Calculated properties

Calculations on antifluorite Li<sub>2</sub>S in Fm-3m with r2SCAN+rVV10 yield a net magnetic moment μ of 0.00 μB per atom. With r2SCAN+rVV10, we obtain for Pb<sub>2</sub>FeWO<sub>6</sub> in R-3 a net magnetic moment μ of 0.40 μB per atom. Calculations on CsAgZrTe<sub>3</sub> in Cmcm with DFT (r2SCAN) yield a net magnetic moment μ of 0.00 μB per atom. With DFT-PBE, we obtain for Sn<sub>3</sub>IrPO<sub>4</sub> in R3 a net magnetic moment μ of 0.00 μB per atom. Calculations on BaPtSn<sub>3</sub> in I4mm with DFT (r2SCAN) yield a net magnetic moment μ of 0.00 μB per atom. Calculations on SrH<sub>2</sub> in Fm-3m with DFT (r2SCAN) yield a net magnetic moment μ of 0.00 μB per atom. Calculations on MnCl<sub>3</sub> in C2/c with r2SCAN+rVV10 yield a net magnetic moment μ of 1.00 μB per atom. Calculations on CdI2-type TiBr<sub>2</sub> with HSE06+D3 yield a net magnetic moment μ of 0.00 μB per atom. Calculations on LiSr2Rh3 in R-3m with DFT-PBEsol (remark: the magnetic order is undecided) yield a net magnetic moment μ of 0.00 μB per atom. With r2SCAN+rVV10, we obtain for α-KNO<sub>3</sub> in Pnma a net magnetic moment μ of 0.00 μB per atom. With r2SCAN+rVV10, we obtain for AgTaCl7 in Imma (remark: the magnetic order is undecided) a net magnetic moment μ of 0.00 μB per atom. With DFT-PBE, we obtain for FeVO<sub>2</sub>F<sub>4</sub> in Pc a net magnetic moment μ of 0.00 μB per atom. With DFT (r2SCAN), we obtain for Li3Cu3N2 in R32 a net magnetic moment μ of 0.00 μB per atom. Calculations on BeCN<sub>2</sub> in I-4m2 with rev-vdW-DF2 yield a net magnetic moment μ of 0.00 μB per atom. Calculations on MnIrSn in F-43m with DFT (r2SCAN) yield a net magnetic moment μ of 0.00 μB per atom. With r2SCAN+U, we obtain for SrCa<sub>3</sub>Mn<sub>2</sub>O<sub>8</sub> in P4mm a net magnetic moment μ of 0.00 μB per atom.